We ran r²SCAN on monoclinic Cs₂TlSc(BO₃)₂ [P2₁, No. 4] and found that its volume of the unit cell is 457.0 Å³, its number of atoms in the cell is 24 and its volume per atom is 19.04 Å³.

When trigonal CaTiTeO₆ [P312, No. 149] is calculated with r²SCAN, the volume of the unit cell is 115.5 Å³ and the number of formula units Z is 1.